DFT results

At the r2SCAN0 level, C15 HfCo2 shows a spin moment of Hf of 0.50 μB and a spin moment of Co of 2.12 μB.